r2SCAN meta-GGA run on EuVHO2 (space group No. 123) finished: cell volume V = 55.40 Å³, number of formula units Z = 1
DFT (PBEsol) run on Sc2CO (space group P-6m2) finished: cell volume V (Z = 1) = 55.08 Å³
DFT (PBE) run on InAl5N6 (space group No. 6) finished: cell volume V = 137.4 Å³, number of atoms in the cell = 12
rVV10 run on SnPtS4 (space group No. 12) finished: cell volume V = 259.4 Å³, number of formula units Z = 2